r2SCAN predicts that tetragonal Ba₄Sr₄Ca₅ (I4/m) has a plasma frequency of 1.16 eV, a √⟨v_F²⟩ of 1.96 ×10⁵ m/s, a resistivity–mean free path product (ρλ) of 82.6 ×10⁻¹⁶ Ω m², a lowest plasma frequency ωp of 1.08 eV, a largest principal plasma frequency of 1.31 eV and a product of resistivity and electron mean free path along the most favourable axis of 62.2 ×10⁻¹⁶ Ω m².
r2SCAN+rVV10 predicts that CdTe (111)B on cubic HfO₂ (111) has an interfacial work of separation of 0.453 J/m^2, a minimum atom–atom distance between film and substrate of 2.15 angstrom and an interfacial dipole energy of -0.150 eV.
HSE06 predicts that rock-salt PrN has a Seebeck coefficient at zero doping and 300 K with 1/τ(E) ∝ DOS(E) of -792 uV/K, a Seebeck coefficient at zero doping and 600 K with 1/τ(E) ∝ DOS(E) of -446 uV/K and a Seebeck coefficient at zero doping and 900 K with 1/τ(E) ∝ DOS(E) of -319 uV/K.
r2SCAN+rVV10 predicts that orthorhombic YTe₅ (Cmcm) has a minimum Te–Te interatomic distance of 2.73 angstrom and a shortest Y–Te distance of 3.10 angstrom.
r2SCAN predicts that monoclinic Sc₆CSe₃S₂ (C2/m) has a shortest Sc–C distance of 2.32 angstrom, a shortest Sc–S distance of 2.60 angstrom and a shortest Sc–Se distance of 2.70 angstrom.
r2SCAN+rVV10 gives trigonal Pt₃SSe₂Te₃ (P3m1) an average volume per atom of 22.7 Å³ per atom.
HSE06 + SOC predicts that valence-band holes in monoclinic Bi₄SeS₅ (C2/m) has a maximum S²σ/τ at 300 K of 22 ×10¹⁰ W/(m K² s), a maximum S²σ/τ at 600 K of 47 ×10¹⁰ W/(m K² s) and a maximum S²σ/τ at 900 K of 58 ×10¹⁰ W/(m K² s).
HSE06 gives a N-for-O substitution in β-BeO a (0/+) CTL above the VBM of 1.23 eV, a donor ionization energy (0/+) of 7.90 eV, an acceptor ionization energy (−/0) of 2.94 eV and a (−/0) CTL below the CBM of 6.20 eV.
r2SCAN gives trigonal La₂Au₄SnBi (P3̄m1) a reflectance at 450 nm of 50 %, a reflectance at 550 nm of 46 %, a reflectance at 633 nm of 57 % and a reflectance at 650 nm of 58 %.
r2SCAN+rVV10 predicts that monoclinic La₄Bi₂AsP (P2/m) has a Vzz(As) of -0.84 ×10²¹ V/m², a ηQ(As) of 0.33, an unsigned quadrupole coupling constant (QCC) of As of 6.35 MHz, a highest nuclear quadrupole resonance frequency of arsenic of 3.23 MHz, a Vzz(P) of -0.38 ×10²¹ V/m² and a ηQ(P) of 0.21.
LDA predicts that neutral antisite Ga on the Ir sublattice in tetragonal HfIrGa₅ (P4/mmm) (28 atoms/cell) has a density of states within about 0.4 eV of the Fermi energy of 0.343 states/eV per atom.
r2SCAN+rVV10 gives triclinic C₁₄H₁₃ClCuN₂O₆ (P1̄) a number of electrons in occupied 2p states per N atom of 3.6, a nitrogen 2p band centre (filled states only, valence band top at zero) of -5.29 eV, a number of electrons in occupied 1s states per H atom of 0.6, a hydrogen 1s band centre (filled states only, valence band top at zero) of -6.16 eV, a number of electrons in occupied 3d states per Cu atom of 9.3 and a copper 3d band centre (filled states only, valence band top at zero) of -2.02 eV.
r2SCAN gives monoclinic ScAlO₃ (P2₁/m) a gravimetric heat capacity at constant volume (298 K) of 0.719 kJ/(kg K).
r2SCAN gives rhombohedral CaMg₂Pd₄Sn (R3̄m) a hyperbolic window width of 0.00 eV and an average interband contribution to Im(ε) in the 800–2500 nm range of 27.
r2SCAN gives tetragonal HfNb₃P₂ (I4mm) a c-axis resistivity–mean free path product of 10.29 10⁻¹⁶ Ω m².
r2SCAN+rVV10 gives monoclinic PSeAt (P2₁/c) a crystal density of 5.70 g/cc and a DFT+SOC formation energy of 0.001 eV atom⁻¹.
HSE06 gives a Ce-for-Hf substitution in amorphous HfSiO₄ (remark: this method failed its lab check; a learned potential made the glass) a standard deviation of the thermodynamic transition level ε(+1/0) with respect to the VBM, over sites of 0.19 eV and a standard deviation of the thermodynamic transition level ε(0/-1) with respect to the VBM, over sites of 0.20 eV.
GAM predicts that triclinic Na₄MoN₂O₂ (P1̄) (remark: doubtful: it includes the strain energy of another functional's geometry) has a formation enthalpy of -0.86 eV atom⁻¹.
HSE06 gives orthorhombic Ta₅Mo₃ (Cmmm) a formation enthalpy of -0.11 eV atom⁻¹.
r2SCAN+rVV10 gives rhombohedral ZrNCl (R3̄m) a Zr c-axis RMS displacement at 298 K of 0.075 angstrom, a Zr RMS displacement ⊥ c at 298 K of 0.062 angstrom, a N c-axis RMS displacement at 298 K of 0.081 angstrom, a N RMS displacement ⊥ c at 298 K of 0.071 angstrom, a Cl c-axis RMS displacement at 298 K of 0.087 angstrom and a Cl RMS displacement ⊥ c at 298 K of 0.095 angstrom.
r2SCAN+U gives monoclinic Na₂Mn(AsO₄)(CO₃) (P2₁/m) a b-axis hole effective mass of 1.8 mₑ and a hole effective mass along [100] of 21 mₑ.
r2SCAN predicts that orthorhombic YWB₄ (Pbam) (evaluated at temperature T = 600 K) has a median MFP of heat-carrying phonons of 82 nm, a median group velocity vg of the heat carriers of 4.3 km s⁻¹ and a τ_median of heat-conducting phonons of 19 ps.
r2SCAN gives orthorhombic Sc₆Pd₅Cu (Immm) an absorption cross section per particle volume (C_abs/V) for a small sphere immersed in water, 400 to 700 nm of 31 μm²/μm³ and an absorption cross section per particle volume (C_abs/V) for a small sphere immersed in water, 700 to 1350 nm of 6.4 μm²/μm³.
r2SCAN gives monoclinic Na₂CuZnF₆ (P2₁/c) a conduction-band density-of-states effective mass of 6.2 mₑ, a NC (300 K) of 3.9e+20 cm^-3, an energy distance to the next-lowest conduction band with the same spin orientation of 0.00 eV, an E_CBM(opposite spin) − E_CBM of 2.55 eV, an effective mass of holes of 3.7 mₑ and a hole DOS effective mass of 2.7 mₑ.